{"compound": "FeCoPt2Ni3", "space_group": "P2/m", "method": "HSE06", "remark": "doubtful: it includes the strain energy of another functional's geometry", "energy of mixing from Co2Pt2Ni3 and Fe2Pt2Ni3 in the R-3m structure [meV/atom]": -39.77}